DFT results

With r²SCAN, we obtain for Li5Ti8O16 (P-42m) an E_form of -3.00 eV/atom.